According to r²SCAN, Hf2Co2In in Immm has a log moment slope with log volume of 3.07 and a hydrostatic bulk modulus of 140 GPa.
At the r2SCAN+U level, trigonal MnMgAsO6 in P-31c shows a log moment slope with log volume of 0.43 and a hydrostatic bulk modulus of 139 GPa.